First-principles data

formula & symmetry & case & theory & remark & result \\
\hline
CuRh4Ta3 & Pmma & - & DFT (r2SCAN) & - & plasma frequency ω_p 3.23 eV; rms electron group velocity at E_F 3.17 ×10⁵ m/s; ρ_0 × λ 16.2 ×10⁻¹⁶ Ω m²; smallest intraband plasma frequency 3.08 eV; maximum plasma frequency 3.35 eV; resistivity × MFP along the best axis 15.0 ×10⁻¹⁶ Ω m² \\
Ag4GeO4 & P-1 & - & DFT (r2SCAN) & - & electron effective mass at 5° from the c axis 0.40 m_e; m_e* (13° from [1−10]) 0.43 m_e; m_e* (24° from [110]) 0.56 m_e \\
AlCMo2 MAX phase & P63/mmc & - & DFT (r2SCAN) & - & magnitude of the Al quadrupole coupling constant 14.2 MHz; highest Al NQR frequency 4.25 MHz; principal EFG component V_zz at the C site -0.09 ×10²¹ V/m²; C-site field-gradient asymmetry parameter 0.00 \\
C2CoSc(100) surface & P4/nmm & C2CoSc termination above C2CoSc & DFT (r2SCAN) & - & surface energy σ 2.4 J m-2 \\
CuCoAl2 & P4/mmm & - & DFT (PBEsol) & without LO-TO splitting & ω_max(Γ) 363 cm^-1 \\
AlAs4B2Ga & Amm2 & - & hybrid DFT (HSE06) & - & cell volume per atom 18 Å³ per atom \\
Br6HgPb3 & P21/m & - & r2SCAN+rVV10 & - & energy above hull (E_hull) 53 meV/atom; E_coh 2.79 eV/atom; ρ 6.63 g/cm³; E_form (SOC) -0.803 eV/atom \\
Mo2Nb5Ti5 & C2/m & - & DFT (r2SCAN) & - & maximum ρλ over the transport axes 16.6 ×10⁻¹⁶ Ω m² \\